Calculated properties

formula, symmetry, system, method, remark, result
wolframite-type gallium orthotantalate, P2/c, -, r2SCAN, -, ΔE_f -2.7 eV/atom
Ag6TeS2, C2/m, -, r2SCAN+rVV10, -, ΔE_f 0.0 eV/atom
P2/c YTaO4(11-1) on I4/mcm SrS2(100), -, -, r2SCAN+rVV10, -, ideal work of separation 1.23 J/m^2; shortest film–substrate distance 2.42 Å; interface dipole Δ -0.0598 eV
Nb8Ti2Te3Se13, P3m1, "double counting: fixed, kelvin: 600", PBEsol+DMFT at 600 K with a fixed double counting, -, relative DMFT spectral weight of the magnetic ions at the poorer gap edge (taken as 0 for no gap or a gap set by a wide band) 0.00 %
RuY2Si2, C2/m, -, r2SCAN, -, d ln μ/d ln V of the magnetic moment μ -1.55; B 107 GPa
Ni3Mg2O8, C2/m, Fe_Ni defect, "the study of a defect (r2SCAN, along one configuration coordinate)", -, defect emission linewidth (FWHM) at T = 300 K 0.27 eV; total Huang-Rhys (HR) factor of the defect centre 2.7
BaPdTeO6, P312, -, r2SCAN, -, E_hull 0.0 meV/atom; atomization energy per atom 4.34 eV/atom; volumetric mass density 5.63 g cm⁻³; DFT+SOC formation energy -1.506 eV/atom
zinc blende boron monoarsenide, -, "Co interstitial migration, charge state +1, unpaired electrons: 2", r2SCAN, this method missed its lab check, barrier to long-range migration in 3D 1.92 eV
Mg5ZnO6, P4/mmm, at 1.5 GPa, PBEsol, -, "frequency of the lowest Γ-point optical mode (negative values denote imaginary frequencies) 121.2 cm^-1; Tr(κ_L)/3 at 300 K 22.35 W/(m K); κ_L (⊥ c, 300 K) 26.02 W/(m K); c-axis component of the lattice thermal conductivity tensor at 300 K 15.01 W/(m K); κ_l,avg (300 K, no isotope scattering) 23.56 W/(m K)"
Ti3MgC, Pm-3m, "Sn_Mg defect, 1 in 8", optB86b-vdW, -, D(E) averaged from about 0.4 eV below to about 0.4 eV above E_F 0.663 states/eV per atom
rutile germanium oxide, P42/mnm, -, G0W0@r2SCAN (with r2SCAN's spin-orbit coupling added), -, "theoretical direct bandgap E_g,dir (G0W0 with SOC) 4.40 eV; smallest vertical gap minus band gap by single-shot GW including spin-orbit effects 0.00 eV"
Y2BaSe4, Cmcm, -, r2SCAN+rVV10, -, hole effective mass along c 0.78 m_e; effective mass of holes in the a direction 1.3 m_e; m_h* along b 1.5 m_e
CeRh2Si2, I4/mmm, -, r2SCAN, -, average Bader volume of Ce 19.0 Å3; average Bader volume of Rh 18.5 Å3; average Bader volume of Si 14.2 Å3
Al3TiSc5, P63/mcm, -, r2SCAN, -, average Bader volume of Sc 13.5 Å3; average Bader volume of Ti 18.0 Å3; average Bader volume of Al 33.3 Å3
BiAuCs2(201) surface, Cmme, -, r2SCAN, -, surface energy per unit area 0.2 J/m^2
InSb5Se4Te5, Cm, "isolated sheet, 1 layer", rVV10, -, cleavage energy E_cl 0.4 J/m^2